Computed values

When orthorhombic Cu2GeSe3 is calculated with DFT (PBEsol), the lowest optical phonon at the zone centre (negative if imaginary) is 50.65 cm⁻¹, the mean linear thermal expansion coefficient at 300 K is 8.480 10⁻⁶/K, the mean Grüneisen parameter at 300 K is 0.970, the heat capacity at constant pressure at 300 K is 143.88 J/(mol K) and the entropy at 298.15 K is 225.30 J/(mol K). As measured, it has a linear thermal expansion coefficient of 8.4 10⁻⁶/K (300 K), a heat capacity of 148 J/(mol K) (300 K) and a standard entropy of 223.4 J/(mol K) (298 K, EMF). When AgIn3As2Te2 (P-4m2) is calculated with DFT (r2SCAN), the lowest optical phonon at the zone centre (negative if imaginary) is 27.28 cm⁻¹, the mean linear thermal expansion coefficient at 300 K is 6.412 10⁻⁶/K, the mean Grüneisen parameter at 300 K is 0.730, the heat capacity at constant pressure at 300 K is 193.36 J/(mol K) and the entropy at 298.15 K is 344.24 J/(mol K). When Sc2RuAl (Fm-3m, cubic) is calculated with DFT (PBEsol), the lowest optical phonon at the zone centre (negative if imaginary) is 121.8 cm⁻¹, the mean linear thermal expansion coefficient at 300 K is 9.912 10⁻⁶/K, the mean Grüneisen parameter at 300 K is 1.599, the heat capacity at constant pressure at 300 K is 94.36 J/(mol K) and the entropy at 298.15 K is 121.12 J/(mol K). We ran DFT (r2SCAN) on Zr3C2N (I4/mmm, tetragonal) and found that its lowest optical phonon at the zone centre (negative if imaginary) is 183.9 cm⁻¹, its mean linear thermal expansion coefficient at 300 K is 5.838 10⁻⁶/K, its mean Grüneisen parameter at 300 K is 1.695, its heat capacity at constant pressure at 300 K is 116.64 J/(mol K) and its entropy at 298.15 K is 106.98 J/(mol K).